Computed values

rhombohedral yttrium disilicide (R-3m, No. 166), constrained to the CaSi2 lattice; r²SCAN; c-axis resistivity–mean free path product 27.35 10⁻¹⁶ Ω m²
trigonal Na5Li (P-3m1, No. 164); GGA-PBEsol; c-axis resistivity–mean free path product 14.71 10⁻¹⁶ Ω m²; alloy formation energy referenced to the Im-3m phases of lithium and sodium 24.60 meV per atom
hexagonal beryllium (P63/mmc, No. 194), uniaxial [0001] strain of +1.2%; LDA; c-axis resistivity–mean free path product 26.97 10⁻¹⁶ Ω m²
rock-salt TiC (Fm-3m), -0.8% biaxial strain in the (001) plane; r²SCAN; c-axis resistivity–mean free path product 23.42 10⁻¹⁶ Ω m²; strain energy 2.429 meV per atom; ⟨σ_∥⟩ (tension positive) -4.934 GPa
CuNiAl3 (P3m1), on the lattice of PtNiAl3; GGA-PBEsol; c-axis resistivity–mean free path product 18.98 10⁻¹⁶ Ω m²
AlB2-type hafnium diboride (P6/mmm, No. 191), external pressure of 7.5 GPa; GGA-PBE; c-axis resistivity–mean free path product 22.57 10⁻¹⁶ Ω m²
tetragonal LiMg (P4/mmm, No. 123), superlattice period 1 + 1; PW91; c-axis resistivity–mean free path product 9.675 10⁻¹⁶ Ω m²
kotulskite (palladium monotelluride); GGA-PBEsol; c-axis resistivity–mean free path product 6.761 10⁻¹⁶ Ω m²
hcp magnesium metal (P63/mmc, No. 194); LDA; c-axis resistivity–mean free path product 8.803 10⁻¹⁶ Ω m²
tetragonal Ru2Al3 (I4/mmm, No. 139); r²SCAN; c-axis resistivity–mean free path product 31.25 10⁻¹⁶ Ω m²
ZrVSi2 (R-3m); GGA-PBE; c-axis resistivity–mean free path product 14.91 10⁻¹⁶ Ω m²
antiperovskite Ni3CdN, (001)-plane biaxial strain: +3%, cell clamped out of plane; GGA-PBEsol; c-axis resistivity–mean free path product 13.03 10⁻¹⁶ Ω m²; strain energy 27.10 meV per atom; ⟨σ_∥⟩ (tension positive) 12.04 GPa